Calculated properties

[PET-OMAD-S (machine-learned potential)] ZnGaAlS4 (I-4): volume of the unit cell = 285.3 Å³, number of formula units Z = 2
[PBEsol] pyrite-type PtAs2: unit cell volume = 214.5 Å³, number of formula units Z = 4, volume per atom = 17.87 Å³
[PET-OMAD-S (machine-learned potential)] Al1 Y2 Zn1 (P4/mmm): cell volume = 89.04 Å³, number of formula units Z = 1
[r2SCAN] Bi1 Cs2 H1 (Cmcm): conventional cell volume = 818.7 Å³, number of formula units Z = 4
[PET-OMat-S (machine-learned potential)] Au1 Co1 Ni1 (I4mm): unit cell volume (Z = 2) = 79.80 Å³
[r2SCAN+rVV10] Na2 Ni1 O2 (Cmc21): unit-cell volume (Z = 4) = 229.6 Å³, volume per atom = 11.48 Å³
[r2SCAN] SnGe2Si (I212121): volume of the unit cell = 397.6 Å³, number of formula units Z = 4
[PET-OMAD-S (machine-learned potential)] Ge1 Si1 Sn2 (P3m1): conventional cell volume = 110.2 Å³, number of formula units Z = 1
[AM05] Au1 Br1 (I41/amd): cell volume V = 485.3 Å³, number of formula units Z = 8, volume per atom = 30.33 Å³
[r2SCAN+D3(BJ)-ATM] Al1 Cd1 Ir1 Ti1 (F-43m): volume of the unit cell (16 atoms) = 249.0 Å³, volume per atom = 15.56 Å³
[HSE06] Hg1 S4 Sn2 Zn1 (R3m): cell volume V (hexagonal axes) = 679.8 Å³, number of formula units Z = 3
[PBEsol] TaNbCN (R-3m): unit-cell volume (hexagonal axes) = 260.0 Å³, number of atoms in the cell = 24
[r2SCAN] magnesite (MgCO3): volume of the conventional unit cell (hexagonal axes) = 278.4 Å³, number of atoms in the cell = 30, volume per atom = 9.280 Å³
[r2SCAN] Ba1 Cu4 Te3 (Cmcm): cell volume V = 767.0 Å³, number of atoms in the cell = 32, volume per atom = 23.97 Å³
[r2SCAN+U] Br5 Cs1 U1 (C2/c): cell volume V (Z = 4) = 1135 Å³
[HSE06] Co2 Mg3 Y1 (P6/mmm): unit cell volume = 117.8 Å³, number of atoms in the cell = 6
[r2SCAN] Be1 Gd2 O4 (P21/c): unit cell volume (Z = 4) = 321.7 Å³
[PBEsol] Ag1 La1 Ni1 Si2 (P4/nmm): conventional cell volume = 172.5 Å³, number of atoms in the cell = 10
[vdW-DF3-opt2] Ti6NbBi (Amm2): unit cell volume = 283.9 Å³, number of formula units Z = 2, volume per atom = 17.74 Å³
[r2SCAN] GaRuO3 (P2/c): volume of the conventional unit cell = 804.0 Å³, number of atoms in the cell = 80
[r2SCAN+rVV10] Be(OH)2 (Aea2): unit cell volume = 130.8 Å³, number of atoms in the cell = 20
[PBEsol] Bi1 Gd4 O4 Sb1 (P4/mmm): cell volume V (Z = 1) = 199.1 Å³, volume per atom = 19.91 Å³
[r2SCAN] Ag1 Cd2 Ga1 S4 (I-42m): volume of the unit cell (16 atoms) = 375.7 Å³, volume per atom = 23.48 Å³
[SevenNet-0 (machine-learned potential)] Cu1 Pt2 Zn1 (Pmm2): unit cell volume (Z = 1) = 58.34 Å³